| Crystal | Space group | System | Functional | Remark | Result |
|---|---|---|---|---|---|
| HfO2 | Pca21 | La on Hf's site next to Mg on Hf's site | HSE | the host may rearrange around Mg_Hf(0) | binding energy (positive if they attract) (between neutral defects) 1.23 eV |
| 4H-SiC | - | Al_Si–v_C pair | HSE | - | binding energy (positive if they attract) (Fermi level at the valence band's top) 1.47 eV; binding energy (positive if they attract) (Fermi level at mid-gap) 1.63 eV; binding energy (positive if they attract) (Fermi level at the conduction band's bottom) -0.10 eV; binding energy (positive if they attract) (between neutral defects) 2.89 eV |